Computed values

At the r2SCAN+rVV10 level, a-Hf0.53Ba0.35Zr0.12O1.65 (remark: a learned potential made the glass) shows an amorphous limit of thermal conductivity (Cahill–Pohl) at room temperature of 0.67 W/m-K, a high-temperature amorphous limit of thermal conductivity (Cahill–Pohl) of 0.71 W/m-K, a longitudinal acoustic velocity of 3.94 km/s and a shear wave velocity of 2.04 km/s.

According to r2SCAN+rVV10, amorphous Zn51Ga49 oxide (remark: a learned potential made the glass) has an amorphous limit of thermal conductivity (Cahill–Pohl) at room temperature of 0.95 W/m-K, a high-temperature amorphous limit of thermal conductivity (Cahill–Pohl) of 1.1 W/m-K, a longitudinal acoustic velocity of 5.04 km/s and a shear wave velocity of 2.56 km/s.

At the r2SCAN+rVV10 level, amorphous zirconium aluminum strontium lanthanum oxynitride (Zr0.64Al0.17Sr0.14La0.05O0.912N0.559) (remark: a learned potential made the glass) shows an amorphous limit of thermal conductivity (Cahill–Pohl) at room temperature of 0.98 W/m-K, a high-temperature amorphous limit of thermal conductivity (Cahill–Pohl) of 1.1 W/m-K, a longitudinal acoustic velocity of 5.64 km/s and a shear wave velocity of 3.00 km/s.

According to r2SCAN+rVV10, a-Te0.53As0.47 (remark: a learned potential made the glass; its conductivities tend to be high) has an amorphous limit of thermal conductivity (Cahill–Pohl) at room temperature of 0.25 W/m-K, a high-temperature amorphous limit of thermal conductivity (Cahill–Pohl) of 0.25 W/m-K, a longitudinal acoustic velocity of 2.21 km/s and a shear wave velocity of 1.20 km/s.

At the r2SCAN+rVV10 level, amorphous silicon lanthanum aluminum oxynitride (Si0.61La0.34Al0.05O1.335N0.313) (remark: a learned potential made the glass) shows an amorphous limit of thermal conductivity (Cahill–Pohl) at room temperature of 0.96 W/m-K, a high-temperature amorphous limit of thermal conductivity (Cahill–Pohl) of 1.1 W/m-K, a longitudinal acoustic velocity of 5.36 km/s and a shear wave velocity of 2.91 km/s.

At the r2SCAN+rVV10 level, amorphous tin indium gallium oxide (In/(Sn+In+Ga) = 0.24, Ga/(Sn+In+Ga) = 0.13) (remark: a learned potential made the glass) shows an amorphous limit of thermal conductivity (Cahill–Pohl) at room temperature of 0.96 W/m-K, a high-temperature amorphous limit of thermal conductivity (Cahill–Pohl) of 1.1 W/m-K, a longitudinal acoustic velocity of 5.25 km/s and a shear wave velocity of 2.71 km/s.

According to r2SCAN+rVV10, a-Te0.38Ge0.34As0.28 (remark: a learned potential made the glass; its conductivities tend to be high) has an amorphous limit of thermal conductivity (Cahill–Pohl) at room temperature of 0.32 W/m-K, a high-temperature amorphous limit of thermal conductivity (Cahill–Pohl) of 0.33 W/m-K, a longitudinal acoustic velocity of 2.65 km/s and a shear wave velocity of 1.48 km/s.

According to r2SCAN+rVV10, a-CH (atomic ratio C:H = 52:48, ρ = 1.716 g/cm³) (remark: a learned potential made the glass) has an amorphous limit of thermal conductivity (Cahill–Pohl) at room temperature of 1.8 W/m-K, a high-temperature amorphous limit of thermal conductivity (Cahill–Pohl) of 2.8 W/m-K, a longitudinal acoustic velocity of 8.56 km/s and a shear wave velocity of 4.53 km/s.

According to r2SCAN+rVV10, a-Se0.48Sb0.35Ge0.17 (remark: a learned potential made the glass; its conductivities tend to be high) has an amorphous limit of thermal conductivity (Cahill–Pohl) at room temperature of 0.28 W/m-K, a high-temperature amorphous limit of thermal conductivity (Cahill–Pohl) of 0.28 W/m-K, a longitudinal acoustic velocity of 2.37 km/s and a shear wave velocity of 1.26 km/s.

According to r2SCAN+rVV10, a-Ti0.88La0.12Ox (remark: a learned potential made the glass) has an amorphous limit of thermal conductivity (Cahill–Pohl) at room temperature of 1.1 W/m-K, a high-temperature amorphous limit of thermal conductivity (Cahill–Pohl) of 1.4 W/m-K, a longitudinal acoustic velocity of 6.28 km/s and a shear wave velocity of 3.26 km/s.

According to r2SCAN+rVV10, amorphous Ta33W31Ba19Ti17 oxide (remark: a learned potential made the glass) has an amorphous limit of thermal conductivity (Cahill–Pohl) at room temperature of 0.59 W/m-K, a high-temperature amorphous limit of thermal conductivity (Cahill–Pohl) of 0.61 W/m-K, a longitudinal acoustic velocity of 3.32 km/s and a shear wave velocity of 1.80 km/s.

At the r2SCAN+rVV10 level, glassy ZnO-SnO₂-WO₃ (molar ratio 56:34:10) (remark: a learned potential made the glass) shows an amorphous limit of thermal conductivity (Cahill–Pohl) at room temperature of 0.92 W/m-K, a high-temperature amorphous limit of thermal conductivity (Cahill–Pohl) of 1.0 W/m-K, a longitudinal acoustic velocity of 4.87 km/s and a shear wave velocity of 2.47 km/s.